DFT results

Q: What does r2SCAN+rVV10 give for amorphous (Ta2O5)0.639(TiO2)0.279(SiO2)0.082 (remark: a learned potential made the glass)?
A: The Cahill-Pohl minimum thermal conductivity at 300 K is 0.80 W/(m K), the Cahill-Pohl minimum thermal conductivity at high temperature is 0.86 W/(m K), the longitudinal speed of sound is 4.24 km/s and the transverse speed of sound is 2.32 km/s.

Q: What does r2SCAN+rVV10 give for monoclinic Cs3PaS6Y2 (C2/m)?
A: The net magnetic moment is 0.00 μB/atom.

Q: What does r2SCAN give for Pd7InSi2 (I4/mmm)?
A: The volume is 15.5 Å³/atom.

Task: estimate the r2SCAN result for monoclinic As4Hf2Ni4Ti (Pm).
Answer: resistivity times mean free path along worst axis 135 ×10⁻¹⁶ Ω m²